Simulation summary

Within hybrid DFT (HSE06), Ni on W's site in WO3 (P-421m) (remark: The perfect crystal gains by a distortion that a defect or a carrier set off in another calculation, so it is probably unstable at 0 K, and these numbers are for the undistorted form) is found to have an ε(−4/−2) − Ev of 1.27 eV and an Ec − ε(−4/−2) of 1.21 eV.